Task: estimate the DFT-r2SCAN result for AgCd2GaSe2S2 (space group Fmm2).
Answer: Se–neighbour distance averaged over the 4 closest atoms 2.589 Å